First-principles data

r²SCAN predicts that Ti₃N (R3̄c) has a unscreened plasma energy of free electrons of 2.78 eV, a least unscreened plasma energy over polarisations of 2.40 eV, a lowest plasmon of 13.73 eV, a sunlight absorbed by an opaque piece of 45 %, a daylight through a 10 nm film of 22 % and a width of hyperbolic range of 0.00 eV.
r²SCAN predicts that BaGeSi (Pmmm) has a unscreened plasma energy of free electrons of 3.47 eV, a least unscreened plasma energy over polarisations of 2.55 eV, a lowest plasmon of 11.57 eV, a sunlight absorbed by an opaque piece of 58 %, a daylight through a 10 nm film of 37 % and a width of hyperbolic range of 0.00 eV.